DFT results

Co5Cu7 (Cmmm) / optB88-vdW / electronic DOS in a window of about ±0.4 eV centered on the Fermi energy: 0.901 states/eV per atom / spin polarization P close to the Fermi level: -60.51 % / max. atomic spin moment m_s: 1.548 μB
Sc8As4S3 (C2/m) / WC / electronic DOS in a window of about ±0.4 eV centered on the Fermi energy: 0.441 states/eV per atom
wurtzite MnS, spin-parallel state / rev-vdW-DF2 / electronic DOS in a window of about ±0.4 eV centered on the Fermi energy: 0.548 states/eV per atom / spin polarization P close to the Fermi level: -59.62 % / max. atomic spin moment m_s: 4.291 μB [experiment: MnS (wurtzite, P63mc): ordered moment 5 μB (for Mn)]
VAu3 (I4/mmm, tetragonal), neutral Au-on-vanadium antisite defect, 32-site supercell / PBEsol / electronic DOS in a window of about ±0.4 eV centered on the Fermi energy: 0.792 states/eV per atom / spin polarization P close to the Fermi level: 12.57 % / M_tot per cell: 3.041 μB / max. atomic spin moment m_s: 2.223 μB